| crystal | symmetry | system | theory | result |
|---|---|---|---|---|
| tetragonal ZnGa6Sn | P4/mmm, no. 123 | - | r2SCAN | interband contribution to ε2 at 0.5 eV 172; interband contribution to ε2 at 0.75 eV 101; interband contribution to ε2 at 1 eV 65; interband contribution to ε2 at 1.25 eV 57; interband contribution to ε2 at 1.5 eV 46; interband contribution to ε2 at 2 eV 18 |
| monoclinic PbZrO4 | P2/c, no. 13 | - | HSE06 | theoretical bandgap 3.27 eV |
| tetragonal RbAgCdTe2 | I-4m2, no. 119 | - | r2SCAN+rVV10 | energy offset between the first and second valence bands 0.00 eV |
| orthorhombic NbIr5 | Cmmm, no. 65 | - | HSE06 | theoretical bandgap 0.00 eV |
| K3BiPu2S6 | C2/m | - | r2SCAN+rVV10 | average QTAIM charge of K 0.80 e; average QTAIM charge of Bi 1.38 e; average QTAIM charge of Pu 1.82 e; average QTAIM charge of S -1.24 e |
| hexagonal Ba6Y2Ti4O17 | P6_3/mmc, no. 194 | - | r2SCAN | bulk elastic modulus 112 GPa |
| half-Heusler HfPtGe | F-43m, no. 216 | under an applied pressure of 10 GPa | r2SCAN | lowest optical phonon frequency at Γ (imaginary shown as negative) 190.7 1/cm; average lattice thermal conductivity at 300 K 24.87 W/m-K; lattice thermal conductivity (κxx + κyy + κzz)/3 at 300 K with one isotope per element 25.63 W/m-K |
| Li8PoO6 | R-3 | - | r2SCAN shifted to the HSE06 gap | direct absorption edge (α = 1 μm⁻¹) 4.46 eV; theoretical blueshift of the absorption onset from the bandgap 0.15 eV; direct absorption edge (α = 10 μm⁻¹) 4.57 eV; α at 589 nm (direct transitions only) 0.00 per μm; η_max of an ideal 0.5 μm thick solar cell (direct transitions only) 0.0 % |
| monoclinic Ba2ZnSi2O7 | C2/c, no. 15 | p-type conduction | HSE06+SOC | Seebeck coefficient at 900 K and a carrier concentration of 1e+18 cm⁻³ 794 uV/K; Seebeck coefficient at 900 K and a carrier concentration of 1e+19 cm⁻³ 596 uV/K; Seebeck coefficient at 900 K and a carrier concentration of 1e+20 cm⁻³ 398 uV/K; Seebeck coefficient at 900 K and a carrier concentration of 1e+21 cm⁻³ 201 uV/K |
| GdRuB2 | Pnma | - | r2SCAN | E_f -0.59 eV per atom |
| SrAgAs | I41md | - | r2SCAN+rVV10 | ħω_p 0.18 eV; root-mean-square Fermi velocity 1.79 ×10⁵ m/s; lowest Drude plasma frequency 0.14 eV; highest plasma frequency ωp in any direction 0.19 eV |
| tetragonal La5ZnAl4 | P4/mmm, no. 123 | - | r2SCAN | interband contribution to ε2 at 0.5 eV 24; interband contribution to ε2 at 0.75 eV 18; interband contribution to ε2 at 1 eV 36; interband contribution to ε2 at 1.25 eV 48; interband contribution to ε2 at 1.5 eV 40; interband contribution to ε2 at 2 eV 22 |